{"formula": "MgLiAsS4", "sg": "No. 82", "xc": "DFT-r2SCAN", "bulk modulus B0 [GPa]": 27}
{"formula": "SnZn2Au2", "sg": "No. 127", "xc": "DFT-r2SCAN", "electric field gradient Vzz at Zn [×10²¹ V/m²]": 2.54, "(Vxx − Vyy)/Vzz at the Zn site": 0.85, "magnitude of e²qQ/h at the Zn site [MHz]": 7.50, "highest Zn NQR frequency [MHz]": 2.03, "electric field gradient Vzz at Sn [×10²¹ V/m²]": -15.2, "(Vxx − Vyy)/Vzz at the Sn site": 0.00}
{"formula": "RhMnSrO6", "sg": "No. 149", "xc": "DFT-r2SCAN", "bulk modulus B0 [GPa]": 107}
{"formula": "ordered In0.5Al0.5P0.75Sb0.25", "sg": "No. 8", "xc": "DFT-r2SCAN", "hole effective mass (harmonic mean over directions) [mₑ]": 0.229}
{"formula": "AlGa2CuCa", "sg": "No. 119", "xc": "DFT-r2SCAN", "ε′(633 nm)": 4.3, "ε2 at 633 nm": 20}
{"formula": "ReO3-type UO3", "xc": "r²SCAN + spin-orbit coupling", "remark": "The undoped crystal's own electrons and holes change the coefficient by 10 μV/K or more up to 10¹⁸ per cm³ at 900 K, and the second set's often at heavier doping and lower temperature too. Those values hang on the gap, and on giving electrons and holes the same relaxation time. r2SCAN usually makes a gap too narrow. HSE06 gives these bands a gap of 2.39 eV", "thermopower of the undoped material at 600 K assuming DOS-proportional scattering [uV/K]": 870, "thermopower of the undoped material at 900 K assuming DOS-proportional scattering [uV/K]": 605}
{"formula": "Ga in place of Si at the interface of Al(001) on Si(001)", "case": "1.69×10¹⁴ per cm²", "xc": "DFT-r2SCAN", "remark": "another sort of site lies lower; an idealized interface; this method failed its lab check", "electron Schottky barrier height [eV]": 0.66, "SBH for holes [eV]": 0.12}
{"formula": "PuNa2Br6", "sg": "No. 58", "xc": "r²SCAN+rVV10", "conduction-band effective mass along b [mₑ]": 9.6}
{"formula": "VNbCs2S4", "sg": "No. 187", "xc": "DFT-r2SCAN", "average volume per atom [Å³ per atom]": 22}
{"formula": "TaSe3", "sg": "No. 11", "xc": "HSE06 + spin-orbit coupling", "smallest eigenvalue of the σ/τ tensor at zero doping and 300 K [×10¹⁸ per Ω m s]": 1.1, "smallest eigenvalue of the σ/τ tensor at zero doping and 600 K [×10¹⁸ per Ω m s]": 3.1, "smallest eigenvalue of the σ/τ tensor at zero doping and 900 K [×10¹⁸ per Ω m s]": 5.0}
{"formula": "Ga2Ca3P4", "sg": "No. 15", "case": "Ca vacancy defect, site 8f at 0.12 0.37 0.98, in the growth that favours it most", "xc": "r²SCAN with HSE06 band edges", "formation energy E_f of the defect with charge +2 for a Fermi level at the top of the valence band [eV]": 2.56, "formation energy E_f of the defect with charge 0 for a Fermi level at the top of the valence band [eV]": 2.49, "formation energy E_f of the defect with charge -1 for a Fermi level at the top of the valence band [eV]": 2.50, "formation energy E_f of the defect with charge -2 for a Fermi level at the top of the valence band [eV]": 2.56}
{"formula": "matlockite-type PbFI", "xc": "DFT-HSE06", "calculated energy gap [eV]": 3.1}
{"formula": "Ga2ZnPt2", "sg": "No. 164", "xc": "DFT-r2SCAN", "stiffness matrix element C11 [GPa]": 212, "stiffness matrix element C12 [GPa]": 117, "stiffness matrix element C13 [GPa]": 123, "stiffness matrix element C33 [GPa]": 255, "stiffness matrix element C44 [GPa]": 46.4, "stiffness matrix element C14 [GPa]": -11.9}
{"formula": "(101) Ti2Sr3O5F4 surface", "sg": "No. 139", "case": "F termination above Sr, from the bulk band edges", "xc": "DFT-r2SCAN", "surface IP [eV]": 5.3}
{"formula": "ScSr2F7", "sg": "No. 14", "case": "at 300 K", "xc": "DFT-r2SCAN", "κL ∥ a (within one 100 nm grain) [W/m-K]": 1.5, "intragranular κ_lat along the b axis (grain size 100 nm) [W/m-K]": 1.5, "intragranular κ_lat along the c axis (grain size 100 nm) [W/m-K]": 1.6}
{"formula": "cuprite Cu2O(110)/B1 MgO(100) interface", "xc": "r²SCAN+rVV10 with HSE06 band edges", "band offset VBM(Cu2O) − VBM(MgO) [eV]": 1.78, "band offset CBM(Cu2O) − CBM(MgO) [eV]": -2.96}
{"formula": "KAsF6", "sg": "C2/m", "xc": "DFT (LDA)", "remark": "doubtful", "hole effective mass (harmonic mean over directions) [mₑ]": 9.165}
{"formula": "ScNaSi2O6", "sg": "No. 15", "case": "holes", "xc": "r²SCAN + spin-orbit coupling", "Seebeck coefficient α for a doping density of 1e+18/cm³ at 600 K [uV/K]": 729, "Seebeck coefficient α for a doping density of 1e+19/cm³ at 600 K [uV/K]": 531, "Seebeck coefficient α for a doping density of 1e+20/cm³ at 600 K [uV/K]": 337, "Seebeck coefficient α for a doping density of 1e+21/cm³ at 600 K [uV/K]": 167}
{"formula": "SnIn3Ag8", "sg": "No. 160", "case": "+3% uniaxial strain along [0001]", "xc": "DFT-r2SCAN", "remark": "doubtful", "mean density of states in a window of roughly ±0.4 eV centred on EF [states/eV per atom]": 0.337}
{"formula": "NaCl-type BiEr", "xc": "r²SCAN + spin-orbit coupling", "remark": "The undoped crystal's own electrons and holes change the coefficient by 10 μV/K or more up to 10²¹ per cm³ at 300 K, up to 10²¹ at 600 K and up to 10²¹ at 900 K, and the second set's often at heavier doping and lower temperature too. Those values, of which some even have their sign reversed, hang on the overlap, and on giving electrons and holes the same relaxation time. r2SCAN can close a real gap. In the DFT code and without spin-orbit coupling, HSE06 gives these bands no gap", "undoped electrical conductivity over relaxation time at room temperature [×10¹⁸ per Ω m s]": 140, "undoped electrical conductivity over relaxation time at 600 K [×10¹⁸ per Ω m s]": 140, "undoped electrical conductivity over relaxation time at 900 K [×10¹⁸ per Ω m s]": 140}
{"formula": "ZnSrSbF", "sg": "No. 129", "case": "neutral O in an interstitial position, 32-atom cell, from the pure elements", "xc": "MACE-MPA-0 (machine-learned potential)", "formation energy E_f [eV]": -1.9}
{"formula": "Cs2PaI4Cl2", "sg": "C2/m", "xc": "DFT-HSE06", "calculated lowest direct bandgap [eV]": 3.23}
{"formula": "Ag5SbSe4", "sg": "No. 36", "xc": "r²SCAN shifted to the HSE06 gap", "calculated energy difference ΔE (absorption onset minus band gap) [eV]": 0.27, "direct absorption onset at α = 10 μm⁻¹ [eV]": 2.12, "589 nm absorption coefficient due to k-conserving transitions [per μm]": 9.8, "η_max of an ideal 0.5 μm thick solar cell (direct transitions only) [%]": 23.0}
{"formula": "C36H34N4O4", "sg": "P-1", "xc": "r²SCAN+rVV10", "mean Bader charge on carbon atoms [e]": 0.19, "mean Bader charge on hydrogen atoms [e]": 0.09, "mean Bader charge on oxygen atoms [e]": -1.20, "mean Bader charge on nitrogen atoms [e]": -1.32}
{"formula": "Zr3TiSi4O16", "sg": "C2", "xc": "LAK", "hole effective mass (harmonic mean over directions) [mₑ]": 1.612}
{"formula": "CdNaAs", "sg": "No. 129", "xc": "the relaxation of a second structure type (r²SCAN+rVV10)", "DFT bandgap difference (half-Heusler minus original structure) [eV]": -0.31, "volume change on transformation to the half-Heusler structure [%]": -0.5}
{"formula": "(100) MnBa2S3 surface", "sg": "No. 62", "case": "Ba termination above S (out of MnS), Ba, S, Mn (out of MnS) and S", "xc": "r²SCAN+rVV10", "Mn magnetic moment (topmost sites, within atomic spheres) [Bohr magnetons]": 4.06}
{"formula": "polar orthorhombic HfO2", "sg": "No. 29", "case": "Hf vacancy defect neighboring H in an interstitial position", "xc": "DFT-r2SCAN", "remark": "v_Hf can rearrange into a lower defect", "complex binding energy for Vac_Hf^-2 + H_i^+1 -> (Vac_Hf–H_i)^-1 (positive means attraction) [eV]": 1.83}
{"formula": "Pm-3m LaAlO3(110) on P42/mnm ZnF2(110)", "xc": "r²SCAN+rVV10 with HSE06 band edges", "band offset VBM(LaAlO3) − VBM(ZnF2) [eV]": 2.12, "band offset CBM(LaAlO3) − CBM(ZnF2) [eV]": 0.84}
{"formula": "Au11PdCa", "sg": "No. 12", "xc": "DFT-r2SCAN", "400–700 nm absorption cross section per volume of a sphere in water in the small-particle limit [μm²/μm³]": 24, "700–1350 nm absorption cross section per volume of a sphere in water in the small-particle limit [μm²/μm³]": 4.3}
{"formula": "GaRuNi2Sc4", "sg": "No. 166", "xc": "DFT-r2SCAN", "magnetic moment on the nickel atom [Bohr magnetons]": 0.38, "magnetic moment on the ruthenium atom [Bohr magnetons]": 0.15, "magnetic moment on the gallium atom [Bohr magnetons]": 0.06}
{"formula": "Na2TeO3", "sg": "P21/c", "xc": "DFT-r2SCAN", "high-frequency edge of the phonon DOS [cm^-1]": 745, "zone-center wavenumber νLO of the highest longitudinal mode [cm^-1]": 745, "mean vibrational frequency [cm^-1]": 284, "Debye temperature from the first moment of the phonon density of states [K]": 545, "largest phonon DOS gap [cm^-1]": 220, "ZPE [meV per atom]": 52.8}